Computed values

1. B2 CoGa: r2SCAN+SOC orbital magnetic moment of cobalt with spins along c 0.023 μ_B
2. Ag3Sc(PO4)2 [C2/m], electron carriers: r2SCAN+SOC Seebeck coefficient S at T = 900 K and doping concentration 1e+18 cm⁻³ -580 μV/K, Seebeck coefficient S at T = 900 K and doping concentration 1e+19 cm⁻³ -382 μV/K, Seebeck coefficient S at T = 900 K and doping concentration 1e+20 cm⁻³ -195 μV/K, Seebeck coefficient S at T = 900 K and doping concentration 1e+21 cm⁻³ -60 μV/K
3. La3Au2Zn4 [C2/m]: r2SCAN meta-GGA enthalpy of formation -0.60 eV per atom
4. YNiAl4Ge2 [R-3m]: r2SCAN meta-GGA centroid of the Y-projected phonon DOS 135 cm^-1, centroid of the Ni-projected phonon DOS 221 cm^-1, centroid of the Al-projected phonon DOS 266 cm^-1, centroid of the Ge-projected phonon DOS 171 cm^-1
5. Ba2BiTaO6 [R-3], -1% biaxial strain in the (10-10) plane: DFT (PBEsol) strain energy per atom 1.008 meV per atom, average in-plane stress (tensile positive) -1.546 GPa
6. ordered Hf1.5Zr0.5SnC [P3m1]: r2SCAN meta-GGA ρ × λ (worst axis) 25.7 ×10⁻¹⁶ Ω m²
7. P63/mcm Hf5Al3N(10-10) on Fm-3m K2Te(110): r2SCAN+rVV10 shortest film–substrate distance 2.88 Å, potential step due to the interface dipole 2.87 eV
8. Zr4Co7Ge6 [Im-3m]: r2SCAN meta-GGA modulus of elasticity in shear 106 GPa, Young's modulus E 262 GPa, negative ratio of transverse to axial strain 0.23, density ρ 8.32 g/cm³, bulk modulus B 164 GPa, AU 0.07
9. a-La40O60, lanthanum-site hafnium, arithmetic mean over sites: HSE06 hybrid DFT (remark: this method failed its lab check; a learned potential made the glass; only 1 of 5 sites gave a value) Hubbard correlation energy U_eff of the center with charge 0 0.13 eV
10. Pt2GaSi2 [P63/mmc]: r2SCAN meta-GGA DOS(EF) (with SOC) 0.28 per eV per atom
11. Hf2VZn [P4/mmm]: r2SCAN meta-GGA average Hf Bader charge 0.82 e, average V Bader charge -0.51 e, average Zn Bader charge -1.14 e
12. RbBaP [P63/mmc]: DFT (PBEsol) hole conductivity effective mass (directional harmonic mean) 0.217 mₑ, Hill shear modulus 19.68 GPa, E_VRH 48.57 GPa, elastic stiffness coefficient c11 57.98 GPa, elastic stiffness coefficient c12 27.15 GPa
13. ordered Ga0.5Al0.5PO4 [C2]: r2SCAN meta-GGA refractive index n for polarisation along θ = 2° from z, φ = 0° from x 1.512, refractive index n for polarisation along θ = 88° from z, φ = 180° from x 1.519, n (E ∥ b) 1.520
14. Ag2MnCr2S6 [C2/m], at 300 K: r2SCAN meta-GGA κL 6.2 W m-1 K-1, lattice thermal conductivity κl in the absence of isotopic disorder 6.2 W m-1 K-1, κph with boundary scattering for 100 nm grains 5.0 W m-1 K-1, thermal diffusivity α (lattice only) 3.4 mm²/s, volumetric heat capacity at constant volume 1.80 MJ/(m³ K), anharmonic phonon linewidth as a percentage of phonon frequency (weighted by heat capacity) 2.9
15. Rb3Sc2CrS6 [C2/m]: r2SCAN shifted to the HSE06 gap lowest photon energy with direct absorption coefficient α_dir ≥ 1 μm⁻¹ 2.82 eV, calculated onset energy in excess of the band gap Eg 0.17 eV, lowest photon energy with direct absorption coefficient α_dir ≥ 10 μm⁻¹ 2.92 eV, linear absorption coefficient (direct transitions, 589 nm) 0.00 per μm, ideal solar conversion efficiency of a 0.5 micron thick PV cell without phonon-assisted absorption 6.3 %
16. Cu6Au8Ga [R-3]: r2SCAN meta-GGA calculated fundamental gap including spin–orbit effects 0.00 eV